DFT results

r2SCAN-L run on tetragonal Ti₃HfIn₂ [P4/mmm] finished: unit cell volume = 116.8 Å³, number of formula units Z = 1
HSE06+D3 run on trigonal ZnAt₂ [P3̄m1] finished: unit cell volume = 106.3 Å³, number of formula units Z = 1
DFT-HSE06 run on La15YGa16O48 [R32] finished: unit cell volume (hexagonal axes) = 2808 Å³, number of formula units Z = 3
DFT-HSE06 run on ZrTiCu [P4/mmm] finished: unit cell volume = 104.3 Å³, number of atoms in the cell = 6
DFT-PBEsol run on tetragonal Fe₂PtNi [I4/mmm] finished: unit cell volume = 97.02 Å³, number of atoms in the cell = 8, volume per atom = 12.13 Å³
PET-OMat-S (machine-learned potential) run on hexagonal Zr₃Ag₄Ge₂ [P6̄2m] finished: unit cell volume = 169.7 Å³, number of formula units Z = 1
DFT-r2SCAN run on hexagonal Nb₅Ga₃C [P6₃/mcm] finished: unit cell volume = 276.4 Å³, number of formula units Z = 2
WC run on ZnSiTe3 [R3c] finished: unit cell volume (hexagonal axes) = 776.3 Å³, number of atoms in the cell = 30